Task: estimate the DFT (r2SCAN) result for Be2SrSi2O7 [No. 31].
Answer: average Bader charge of Sr 1.72 e, average Bader charge of Be 1.76 e, average Bader charge of Si 3.32 e and average Bader charge of O -1.70 e

Task: estimate the DFT (PBEsol) result for Al2ScYN4 [No. 12].
Answer: static dielectric constant ε0 36.2

Q: What does DFT (r2SCAN) give for Al2CuPtY [No. 107]?
A: The shear modulus is 33.0 GPa, the tensile modulus is 90.6 GPa, the ν is 0.37, the density ρ is 7.51 g/cm3, the modulus of hydrostatic compression is 117 GPa and the elastic anisotropy index Aᵁ is 1.6.

Task: estimate the r2SCAN+rVV10 result for a (10-1) slab of SnCaSr2Te4 [No. 10] (SrSnTe2-terminated, with SrCaTe2 beneath, from the bulk band edges).
Answer: surface electron affinity χ 2.87 eV